Simulation summary

1. LaCo₂NiC [P4/mmm]: GGA-PBEsol unit-cell volume 62.23 Å³, number of formula units Z 1
2. Au2GaAlO4 [Pnnm]: PET-OMAD-S (machine-learned potential) unit-cell volume 184.0 Å³, number of formula units Z 2
3. Sn₂Ge₂S₂TeSe [Pm]: LDA unit-cell volume 189.6 Å³, number of atoms in the cell 8
4. YAu3 [Pmmn]: PET-OMat (a learned potential that was trained on PBE), at its own relaxed structure and not DFT's unit-cell volume 161.4 Å³, number of atoms in the cell 8, volume per atom 20.18 Å³
5. In₂GaAl₂P₅ [R3m]: GGA-PBEsol unit-cell volume (hexagonal axes, 30 atoms) 668.2 Å³
6. NbWRu2Ni2 [Imm2]: r²SCAN unit-cell volume 164.5 Å³, number of atoms in the cell 12
7. GaVO4 [I-4]: mBEEF unit-cell volume (12 atoms) 240.1 Å³, volume per atom 20.01 Å³
8. ordered WS₁.₅Se₀.₅ [P3m1]: rVV10 unit-cell volume (6 atoms) 115.5 Å³
9. ZrCoSi [Pnma]: r²SCAN unit-cell volume (Z = 4) 177.1 Å³
10. CdHg₅S₂Se₄ [P1]: GGA-PBEsol unit-cell volume (Z = 1) 332.0 Å³
11. Fe₂Co₂Al [R-3m]: r²SCAN unit-cell volume (hexagonal axes, Z = 3) 173.7 Å³, volume per atom 11.58 Å³
12. BaHf4N6 [Cmcm]: r2SCANh unit-cell volume 594.4 Å³, number of atoms in the cell 44, volume per atom 13.51 Å³
13. Bi₂Sb₂S₃Te₃ [Cm]: PET-OMAD-S+D3(BJ) (machine-learned potential) unit-cell volume (20 atoms) 543.4 Å³
14. WIr₃O₈ [P2/m]: GGA-PBE unit-cell volume (Z = 1) 134.0 Å³
15. MnFePt6 [Fm-3m]: GGA-PBEsol (remark: not the ground state) unit-cell volume (32 atoms) 462.2 Å³, volume per atom 14.44 Å³
16. SnPtS₄ [P2/m]: MACE-MPA-0+D3(BJ) (machine-learned potential) unit-cell volume (Z = 1) 122.8 Å³, volume per atom 20.46 Å³
17. Ca₂IrO₄ [P-62m]: r²SCAN unit-cell volume (21 atoms) 252.0 Å³, volume per atom 12.00 Å³
18. BaYCuSe3 [Cmcm]: r²SCAN unit-cell volume 622.8 Å³, number of atoms in the cell 24
19. LaPtSi₂ [Cmcm]: rev-vdW-DF2 unit-cell volume (16 atoms) 316.5 Å³, volume per atom 19.78 Å³
20. olivine-type cadmium orthogermanate: r2SCAN+rVV10 unit-cell volume 381.1 Å³, number of formula units Z 4
21. InGaAlSb₃ [P3m1]: PET-MAD-S 1.6 (machine-learned potential) unit-cell volume (6 atoms) 186.7 Å³
22. LaPt₃ [Pm-3m]: rSCAN unit-cell volume 75.20 Å³, number of formula units Z 1
23. NiAl3Ge [R3m]: r²SCAN unit-cell volume (hexagonal axes, Z = 3) 247.7 Å³, volume per atom 16.51 Å³
24. SrAl₂SnO₆ [P4/mmm]: r²SCAN unit-cell volume 102.2 Å³, number of atoms in the cell 10